MoPt2-type VNi<sub>2</sub> was studied in PET-OMAD-S (machine-learned potential), where its cell volume (Z = 2) equals 65.87 Å³.